Calculated properties

We ran r2SCAN-L on NbRb3Se4 (space group I-43m) and found that its unit-cell volume is 569.2 Å³ and its number of atoms in the cell is 16.

We ran r2SCAN+rVV10 on CaLaZn4 (space group Imm2) and found that its unit cell volume is 254.3 Å³, its number of atoms in the cell is 12 and its volume per atom is 21.19 Å³.

We ran r2SCAN+rVV10 on Cd3SeS2 (space group Fdd2) and found that its cell volume V (96 atoms) is 2506 Å³.

When HfN4Zr3 (space group Pm-3m) is calculated with revTPSS, the cell volume is 95.15 Å³, the number of formula units Z is 1 and the volume per atom is 11.89 Å³.

When Gd4GaTe3 (space group P2/c) is calculated with r²SCAN, the volume of the unit cell is 475.5 Å³ and the number of formula units Z is 2.

We ran r²SCAN on In3Ni12W (space group P4/mmm) and found that its unit cell volume (16 atoms) is 197.4 Å³.

We ran DFT-LDA on S3SeVW (space group P3m1) and found that its unit cell volume (6 atoms) is 103.5 Å³ and its volume per atom is 17.26 Å³.

We ran r²SCAN on SiO2 (space group I4/mmm) and found that its unit-cell volume is 2058 Å³ and its number of atoms in the cell is 96.

We ran GGA-PBEsol on LaO6PoRh (space group P312) and found that its volume of the unit cell (9 atoms) is 129.1 Å³.

We ran r²SCAN on C2TiV2 (space group Immm) and found that its unit cell volume is 110.9 Å³, its number of formula units Z is 2 and its volume per atom is 11.09 Å³.

When C2SiSn (space group P63mc) is calculated with GGA-PBE, the volume of the conventional unit cell is 106.8 Å³ and the number of formula units Z is 2.

We ran PET-OMat-S (machine-learned potential) on AlN2Zr (space group P-3m1) and found that its volume of the unit cell (Z = 1) is 42.69 Å³.